1. O9V2Zn4 in P2_1, monoclinic, negative charge carriers (e⁻): r2SCAN + spin-orbit coupling highest power factor over relaxation time (300 K) 5.4 ×10¹⁰ W/(m K² s), highest power factor over relaxation time (600 K) 6.4 ×10¹⁰ W/(m K² s), highest power factor over relaxation time (900 K) 6.2 ×10¹⁰ W/(m K² s)
2. B2CaO8Si2 in P-1, triclinic, p-type carriers: HSE06 + spin-orbit coupling highest power factor over relaxation time (300 K) 8.8 ×10¹⁰ W/(m K² s), highest power factor over relaxation time (600 K) 15 ×10¹⁰ W/(m K² s), highest power factor over relaxation time (900 K) 18 ×10¹⁰ W/(m K² s)